Nb3MoCo2Cu2 in P4mm was studied in DFT (PBEsol), where its cell volume (Z = 1) equals 112.0 Å³.
Within DFT (PBEsol), WCuAl in P3_112 is found to have a unit cell volume (Z = 3) of 126.6 Å³ and a volume per atom of 14.07 Å³.
yttrium orthoniobate in Cmc2_1 was studied in r2SCAN+rVV10, where its unit cell volume (24 atoms) equals 310.0 Å³.
Al2TaNbO8 in Immm was studied in DFT (r2SCAN), where its conventional cell volume equals 247.6 Å³ and its number of formula units Z equals 2.
Within SevenNet-l3i5 (machine-learned potential), MnCoP in Pnma is found to have a conventional cell volume of 135.3 Å³ and a number of formula units Z of 4.
TiRuAs2O8 in Amm2 was studied in SevenNet-0 (machine-learned potential), where its volume of the unit cell equals 309.9 Å³, its number of atoms in the cell equals 24 and its volume per atom equals 12.91 Å³.
Within DFT (r2SCAN), europium(II) metaborate in P2_1/c is found to have a cell volume V of 281.7 Å³, a number of formula units Z of 4 and a volume per atom of 10.06 Å³.
Within PW91, η-Cu2In is found to have a unit cell volume (6 atoms) of 92.80 Å³.
Pb2Sn2Se3Te in Pmmm was studied in DFT (r2SCAN), where its unit-cell volume equals 237.2 Å³, its number of atoms in the cell equals 8 and its volume per atom equals 29.65 Å³.
BaCu2SiTe3Se in Cm was studied in rev-vdW-DF2, where its unit cell volume equals 455.8 Å³, its number of formula units Z equals 2 and its volume per atom equals 28.49 Å³.
CdIn4P4Se in R3m was studied in DFT (LDA), where its cell volume V (hexagonal axes, 30 atoms) equals 760.6 Å³.
Within DFT (r2SCAN), RaGe2 in I4_1/amd is found to have a unit cell volume (12 atoms) of 363.7 Å³ and a volume per atom of 30.31 Å³.
Within rev-vdW-DF2, 1T-tantalum(IV) sulfide is found to have a unit cell volume (3 atoms) of 57.51 Å³.
Within PET-OMAD-S (machine-learned potential), Pb4Se3S in Pm-3m is found to have a unit cell volume (8 atoms) of 222.3 Å³.
SnSi6C7 in I-4m2 was studied in DFT (r2SCAN), where its cell volume V equals 309.4 Å³ and its number of formula units Z equals 2.
Within AM05, L12 Pd3Sn in Pm-3m is found to have a volume of the unit cell (Z = 1) of 62.40 Å³.